Computed values

| compound | symmetry | case | method | remark | formation energy [eV] |
|---|---|---|---|---|---|
| MgNb2O4 | Cc, monoclinic | Va_Nb^× defect, μ_Nb at the Nb-rich limit | r2SCAN | - | 2.75 |
| MgV2ZrO6 | R3, rhombohedral | Va_O^× defect (site 2 of 2), 40-atom cell, μ_i = μ_i(pure element) | PBEsol | - | 5.73 |
| ordered Cd0.25Zn0.75Se | P-43m, cubic | Va_Zn^× defect, μ_Zn at the Zn-rich limit | r2SCAN | - | 3.74 |
| Mg12AuIn3 | P4/mmm, tetragonal | Va_In^× defect (site 2 of 2), 32-atom cell, μ_i = μ_i(pure element) | r2SCAN | doubtful | 1.40 |
| Fe4CoPd2Ni | P4/mmm, tetragonal | Va_Fe^× defect, 32-atom cell, μ_i = μ_i(pure element) | PBEsol | - | 1.69 |
| Ba2LaZrO6 | C2/m | neutral Ba vacancy, 30-atom cell, from the pure elements | WC | doubtful: it includes the strain energy of another functional's geometry | 7.37 |
| Pd7GaAs2 | I4/mmm, tetragonal | Pd_i^× defect, 30-atom cell, μ_i = μ_i(pure element) | MS1 | doubtful: it includes the strain energy of another functional's geometry | 0.38 |
| MoNiP8 | P-31c, trigonal | Va_P^× defect, Wyckoff position 12i (0.05, 0.32, 0.65), P-rich limit | r2SCAN | - | 1.39 |
| Mg2CdZnO4 | Pm | neutral Mg vacancy (site 1 of 4), 32-atom cell, from the pure elements | PBEsol | - | 8.26 |
| AgAlO2 (silver aluminate) | I-42d, tetragonal | Ag_i^× defect, 32-atom cell, μ_i = μ_i(pure element) | AM05 | doubtful: it includes the strain energy of another functional's geometry | 3.03 |
| Mn2AgSnSe4 | I-42m, tetragonal | Va_Sn^× defect, 32-atom cell, μ_i = μ_i(pure element) | r2SCAN | doubtful: it includes the strain energy of another functional's geometry | -0.50 |
| Cd3Zn3S2Se4 | P3m1, trigonal | Se_S^× defect (next to 4 Cd), 48-atom cell, μ_i = μ_i(pure element) | SCAN+rVV10 | doubtful: it includes the strain energy of another functional's geometry | 0.27 |
| Zr2Sn3Se10 | C2/m, monoclinic | H_i^× defect, 30-atom cell, μ_i = μ_i(pure element) | revTPSS | doubtful: it includes the strain energy of another functional's geometry | 0.69 |
| ZnB4N4 | P-3m1 | neutral N vacancy, N-rich | r2SCAN | - | 7.80 |
| Si7C3 | I-4m2 | neutral Si vacancy (site 2 of 4), 50-atom cell, C-rich | mBEEF | doubtful: it includes the strain energy of another functional's geometry | -2.61 |
| CaAl2S4 (calcium thioaluminate) | Fddd, orthorhombic | Va_Ca^× defect, Wyck. 8b, frac. coords. 0.12 0.12 0.62, Ca-rich environment | r2SCAN | - | 7.56 |
| KBaSb | P31m, trigonal | Va_Ba^× defect, 27-atom cell, μ_i = μ_i(pure element) | MACE-MPA-0 (machine-learned potential) | - | 1.80 |
| VNbO4 | Pmma, orthorhombic | H_i^× defect, 24-atom cell, μ_i = μ_i(pure element) | r2SCAN | - | 1.27 |
| NbRuPt2 | P4/mmm, tetragonal | H_i^× defect, 32-atom cell, μ_i = μ_i(pure element) | PBEsol | - | 0.44 |
| BaLaF5 | C2/c | neutral La-on-Ba antisite, 28-atom cell, from the pure elements | HSE06 | - | 1.84 |
| ZrFeZn4 | F-43m, cubic | Va_Zr^× defect, 24-atom cell, μ_i = μ_i(pure element) | optB88-vdW | doubtful: it includes the strain energy of another functional's geometry | 2.34 |
| In2TiO5 (indium titanate) | Cmcm, orthorhombic | Va_Ti^× defect, 32-atom cell, μ_i = μ_i(pure element) | PBEsol | - | 12.20 |
| Cs2LiTlCl6 | Fm-3m, cubic | Va_Cs^× defect, 30-atom cell, μ_i = μ_i(pure element) | PBEsol | doubtful | 5.67 |
| Hf2Ti3Nb3C4 | P3m1, trigonal | Va_Ti^× defect (site 1 of 3), 48-atom cell, μ_i = μ_i(pure element) | HSE06 | doubtful: it includes the strain energy of another functional's geometry | 4.74 |
| Sn3Ge3Si | Cm | neutral Si vacancy (next to 1 Ge, 1 Si and 2 Sn), 42-atom cell, from the pure elements | SG4 | doubtful: it includes the strain energy of another functional's geometry | 1.41 |
| Rb2HgC4N4 | I41/amd, tetragonal | O_i^× defect, 44-atom cell, μ_i = μ_i(pure element) | PBEsol | - | 2.97 |
| marcasite-type RuTe2 | Pnnm | neutral Ru vacancy, Ru-rich | r2SCAN | - | 2.07 |
| Te2O5 (ditellurium pentoxide) | P21, monoclinic | Va_Te^× defect, Wyckoff position 2a at (0.14, 0, 0.38), Te-rich limit | r2SCAN | - | 6.61 |
| ScGa3N4 | Cm | neutral N vacancy, site 2a at 0.56 0 0.24, N-rich | r2SCAN | - | 3.30 |
| Sn2Si6C7Ge | R3m, rhombohedral | Ge_i^× defect, 48-atom cell, μ_i = μ_i(pure element) | r2SCAN | - | 2.67 |
| CsRbAgSb | P21/m, monoclinic | Va_Sb^× defect, 32-atom cell, μ_i = μ_i(pure element) | r²SCAN+D4 | doubtful: it includes the strain energy of another functional's geometry | 3.23 |
| Mg7Sb | P-6m2, hexagonal | Mg_Sb^× defect, 48-atom host supercell, Mg-rich regime | HSE06 | doubtful: it includes the strain energy of another functional's geometry | 0.22 |